Computed values

We ran r2SCAN with HSE06 band edges on Sr replacing Ag in AgAlSeS (Cc, No. 9) and found that its transition level ε(+/0) measured from the VBM is 2.64 eV and its transition level ε(+/0) measured down from the CBM is 0.04 eV.

We ran r2SCAN+rVV10 on Ba2TiSe3S (Immm) and found that its K/μ is 2.02, its longitudinal acoustic velocity is 4.31 km s⁻¹, its transverse speed of sound is 2.36 km s⁻¹, its Debye velocity is 2.63 km s⁻¹, its Debye temperature is 259 K and its minimum lattice contribution to the thermal conductivity is 0.55 W/m·K.